FeCo4Ga (P3m1) was studied in r2SCAN, harmonic, at constant volume, where its isochoric heat capacity at 298 K from r2SCAN harmonic lattice dynamics equals 137.4 J/(mol K).
Within r2SCAN, harmonic, at constant volume, ZrNi5 (P6/mmm) is found to have an isochoric heat capacity at 298 K from r2SCAN harmonic lattice dynamics of 137.4 J/(mol K).
When ZnO (hexagonal, P63mc) is measured, the heat capacity is 40.2 J/(mol K) (single crystal). cubic ZnO (zinc oxide) (F-43m, cubic) was studied in r2SCAN, harmonic, at constant volume, where its isochoric heat capacity at 298 K from r2SCAN harmonic lattice dynamics equals 39.8 J/(mol K).
Within r2SCAN, harmonic, at constant volume, orthorhombic Ba3PtSb2 (barium platinum antimonide) (Pnma, orthorhombic) is found to have an isochoric heat capacity at 298 K from r2SCAN harmonic lattice dynamics of 147.6 J/(mol K).
orthorhombic Lu2Ni2GaGe3 (lutetium nickel gallium germanide) (Amm2, orthorhombic) was studied in r2SCAN, harmonic, at constant volume, where its isochoric heat capacity at 298 K from r2SCAN harmonic lattice dynamics equals 188.8 J/(mol K).
Experimentally, Nd2S3 (phase not stated) has a heat capacity of 29.281 cal/(mol K) (298 K). alpha-Nd2S3 was studied in r2SCAN, harmonic, at constant volume, where its isochoric heat capacity at 298 K from r2SCAN harmonic lattice dynamics equals 116.0 J/(mol K).
tetragonal Sr23Ca8YO32 (strontium calcium yttrium oxide) (P4/mmm, tetragonal) was studied in r2SCAN, harmonic, at constant volume, where its isochoric heat capacity at 298 K from r2SCAN harmonic lattice dynamics equals 1414 J/(mol K).